Computed values

With DFT-PBE, we obtain for Sn3C5 in P-43m a volume of the conventional unit cell of 107.4 Å³ and a number of atoms in the cell of 8.
Calculations on V5Al2C3 in #166 with DFT-r2SCAN yield a volume of the conventional unit cell (hexagonal axes) of 337.5 Å³ and a number of formula units Z of 3.
With DFT-HSE06, we obtain for SrRu3Ga2 in #191 (remark: doubtful) a volume of the conventional unit cell (Z = 1) of 107.1 Å³ and a volume per atom of 17.85 Å³.
Calculations on Cs2Na2Mg4Sb3As in #107 with SCAN yield a volume of the conventional unit cell of 793.9 Å³ and a number of formula units Z of 2.
Calculations on Hf2TiC2O in #139 with MACE-MPA-0 (machine-learned potential) yield a volume of the conventional unit cell (Z = 2) of 139.5 Å³.
With vdW-DF2, we obtain for hcp Al in #194 a volume of the conventional unit cell (2 atoms) of 35.11 Å³.
Calculations on hawleyite (CdS) with r2SCAN+rVV10 yield a volume of the conventional unit cell (Z = 4) of 200.2 Å³.
With r2SCAN+D3(BJ)-ATM, we obtain for CIn4Cl6O in #160 a volume of the conventional unit cell (hexagonal axes, Z = 3) of 1092 Å³ and a volume per atom of 30.32 Å³.
Calculations on SiC in #38 with DFT-r2SCAN yield a volume of the conventional unit cell of 178.1 Å³ and a number of atoms in the cell of 16.
Calculations on Lu5In3 in #193 with PET-MAD (a learned potential that was trained on r2SCAN), at its own relaxed structure and not DFT's yield a volume of the conventional unit cell (Z = 2) of 422.2 Å³ and a volume per atom of 26.39 Å³.
With r2SCAN+rVV10, we obtain for NaTlMgI4 in #11 a volume of the conventional unit cell (14 atoms) of 537.6 Å³.
Calculations on B2 ScCd in #221 with DFT-r2SCAN yield a volume of the conventional unit cell (Z = 1) of 43.68 Å³.